SnReS4 (space group P2/m, No. 10) was studied in r2SCAN+rVV10, where its mean S-site bond distance (CN = 3) equals 2.496 angstrom.